AgTaO3 (space group R-3c, rhombohedral), silver vacancy defect (VAg), in equilibrium with the phases into which the crystal would decompose | r2SCAN with HSE06 band edges (remark: further charges may be stable) | formation energy with Fermi level at valence band top (charge -1) 1.63 eV
BaF4 (space group P21/m, monoclinic) | r2SCAN | highest phonon frequency 598 cm-1 | mean phonon frequency 214 cm-1 | Debye temperature of the mean phonon frequency 411 K | widest phonon gap 109 cm-1 | zero point energy 39.9 meV/atom | isochoric specific heat at 298 K 0.524 J/(g K)
TlScP2S7 (space group C2, monoclinic) | HSE06 | theoretical band gap 2.9 eV
YAsSe (space group Pnma) | r2SCAN | bulk modulus 79 GPa
KTl2Cl3 (space group Immm, orthorhombic) | r2SCAN+rVV10 shifted to the HSE06 gap | refractive index at long wavelengths 1.92 | electronic permittivity 3.68 | refractive index at 589 nm 1.98 | birefringence at long wavelengths 0.039 | birefringence at 589 nm 0.050 | Abbe number 19
Zn2SiO4 phase IV | HSE06 | theoretical band gap 4.7 eV [experiment: Zn2SiO4 (willemite, R-3): band gap = 5.4 eV]
LaCu2BiO2Te2 (space group P4mm, tetragonal), neutral oxygen vacancy defect (VO), 32-atom cell, from the pure elements | r2SCAN | formation energy 4.2 eV
C9H14Cl6N2O4 (space group P21, monoclinic) | r2SCAN+rVV10 | electrons per atom (filled shells, C 2p) 2.5 | band centre from the valence band top (filled shells, C 2p) -5.02 eV | electrons per atom (filled shells, H 1s) 0.6 | band centre from the valence band top (filled shells, H 1s) -5.39 eV | electrons per atom (filled shells, O 2p) 4.7 | band centre from the valence band top (filled shells, O 2p) -2.46 eV
HfTaV2O6 (space group R3, rhombohedral) | PBEsol (remark: not the ground state; doubtful: it relaxed to a cell whose proportions differ from the given one's by over 8%) | net magnetic moment 0.4 μB per atom
TlLaHgBr6 (space group P312), at 1 GPa | HSE06 | theoretical band gap 2.9 eV
Ibam Ba2ZnBi2(010) on a Fm-3m SrO(100) substrate | r2SCAN+rVV10 | work of separation 0.58 J/m² | shortest distance across 2.77 Å | interface dipole 1.11 eV
Tl2Cr2US6 (space group C2/m, monoclinic) | r2SCAN | nearest neighbours (Cr–S) 2.45 Å | nearest neighbours (U–S) 2.68 Å | nearest neighbours (Tl–S) 3.16 Å